Ga2BiAs (P-4m2, #115); r2SCAN+rVV10; cell volume (4 atoms): 107.0 Å³
Ba2GeSiP4 (C2/c); r²SCAN; conventional cell volume: 1629 Å³; number of formula units Z: 8
TaNb2Ga (P4_2/mmc, #131); r²SCAN; cell volume V: 137.5 Å³; number of formula units Z: 2
Mg3Cd2Be3S8 (Cmm2); GGA-PBEsol; unit cell volume: 625.3 Å³; number of formula units Z: 2